Computed values

wurtzite gallium(III) nitride in P6₃mc, nearest-neighbor As_N–Mg_Ga pair by hybrid DFT (HSE06) (remark: As_N–Mg_Ga can rearrange into a lower defect) → binding energy (positive if bound) for Fermi energy at mid-gap -0.17 eV, binding energy (positive if bound) for Fermi energy at the conduction band edge -0.17 eV, binding energy (positive if bound) for neutral defects 1.01 eV
monoclinic hafnium dioxide, nearest-neighbor Nb_Hf–S_O pair by hybrid DFT (HSE06) (remark: Nb_Hf–S_O(+7) may not be converged; the host may rearrange around S_O(+6); S_O(+6) may not be converged; a level of Nb_Hf–S_O may be missing) → binding energy (positive if bound) for Nb_Hf¹⁺ + S_O⁶⁺ -> (Nb_Hf–S_O)⁷⁺ -1.40 eV
beta-gallia, nearest-neighbor Ge_Ga–Si_Ga pair by hybrid DFT (HSE06) → binding energy (positive if bound) for Fermi level at the host's own trapped hole's level -0.36 eV, binding energy (positive if bound) for Fermi energy at mid-gap -0.36 eV, binding energy (positive if bound) for Fermi energy at the conduction band edge -0.36 eV, binding energy (positive if bound) for neutral defects -0.36 eV
monoclinic zirconium oxide in P2₁/c, nearest-neighbor Al_Zr–Ta_Zr pair by hybrid DFT (HSE06) (remark: the host may rearrange around Al_Zr–Ta_Zr(+2); the host may rearrange around Al_Zr(+1)) → binding energy (positive if bound) for Fermi level at the host's own trapped hole's level -0.02 eV
alpha-quartz silicon dioxide in P3₂21, nearest-neighbor Hf_Si–Naᵢ pair by hybrid DFT (HSE06) (remark: the host may rearrange around Hf_Si–Na_i(-1); the host may rearrange around Na_i(-1)) → binding energy (positive if bound) for Hf_Si⁰ + Naᵢ¹⁻ -> (Hf_Si–Naᵢ)¹⁻ 1.12 eV
c-silicon, nearest-neighbor Te_Si–Zn_Si pair by hybrid DFT (HSE06) → binding energy (positive if bound) for Fermi energy at the valence band edge 1.45 eV, binding energy (positive if bound) for Fermi energy at mid-gap 2.31 eV, binding energy (positive if bound) for Fermi energy at the conduction band edge 1.82 eV, binding energy (positive if bound) for neutral defects 3.17 eV
wurtzite AlN in P63mc, B on Al's site next to interstitial N by DFT (r2SCAN) → binding energy (positive if bound) for B_Al¹⁺ + Nᵢ²⁺ -> (B_Al–Nᵢ)³⁺ 1.56 eV, binding energy (positive if bound) for B_Al¹⁺ + Nᵢ¹⁺ -> (B_Al–Nᵢ)²⁺ 1.69 eV, binding energy (positive if bound) for B_Al⁰ + Nᵢ¹⁺ -> (B_Al–Nᵢ)¹⁺ 1.16 eV, binding energy (positive if bound) for B_Al⁰ + Nᵢ⁰ -> (B_Al–Nᵢ)⁰ 1.74 eV, binding energy (positive if bound) for B_Al⁰ + Nᵢ¹⁻ -> (B_Al–Nᵢ)¹⁻ 1.70 eV
ordered Hf₀.₅Zr₀.₅O₂ in Pc, nearest-neighbor Si_Hf–Si_Hf pair, an ordered alloy by PBE0 (remark: the host may rearrange around Si_Hf–Si_Hf(+2)) → binding energy (positive if bound) for Si_Hf¹⁺ + Si_Hf¹⁺ -> (Si_Hf–Si_Hf)²⁺ 0.78 eV
cubic scandium(III) oxide, nearest-neighbor V_Sc–Hᵢ pair by hybrid DFT (HSE06) (remark: the host may rearrange around v_Sc–H_i(+2); the host may rearrange around v_Sc(+1)) → binding energy (positive if bound) for V_Sc¹⁺ + Hᵢ¹⁺ -> (V_Sc–Hᵢ)²⁺ 0.87 eV